First-principles data

Ni2CrTaO6 [R3] by PET-OMat-S (machine-learned potential) -> unit cell volume (hexagonal axes, Z = 3) 319.9 Å³
CdBiS2Cl [Pnma] by LDA -> unit cell volume 456.1 Å³, number of formula units Z 4, volume per atom 22.80 Å³
Cd3BeSe4 [P-43m] by r2SCAN+rVV10 -> unit cell volume (8 atoms) 200.9 Å³
cubic BaMoO3 by PET-OMat-S (machine-learned potential) -> unit cell volume 70.76 Å³, number of atoms in the cell 5
RuW3Ni2Cu2Al8 [Fmmm] by PBEsol -> unit cell volume (64 atoms) 865.9 Å³
Li9Ge4 [P6_3/mmc] by PW91 -> unit cell volume 412.6 Å³, number of atoms in the cell 26, volume per atom 15.87 Å³
HgB2CSi [Pmn2_1] by PBEsol -> unit cell volume (10 atoms) 134.7 Å³
In4TeSeS2 [Cm] by r2SCAN+D3(BJ) -> unit cell volume 482.1 Å³, number of formula units Z 2
RbIrTe2 [P-3m1] by MS2 -> unit cell volume (Z = 1) 116.3 Å³
Na8Tl7Ni8ScF48 [P312] by HSE06 -> unit cell volume 1022 Å³, number of atoms in the cell 72
calcium nitride chloride [R-3m] by r2SCAN+rVV10 -> unit cell volume (hexagonal axes, Z = 3) 224.2 Å³
BaCaHgSb2 [Cmc2_1] by PBEsol -> unit cell volume (Z = 4) 635.1 Å³
TiCuAl2 [P4/mmm] by r²SCAN -> unit cell volume (4 atoms) 57.80 Å³, volume per atom 14.45 Å³
Ru2ZnSi [Cmcm] by r²SCAN -> unit cell volume (Z = 4) 214.1 Å³
AgSi2As3 [Cc] by B3LYP -> unit cell volume (24 atoms) 560.5 Å³
CsCl-type MgSc by r²SCAN -> unit cell volume 46.57 Å³, number of atoms in the cell 2, volume per atom 23.29 Å³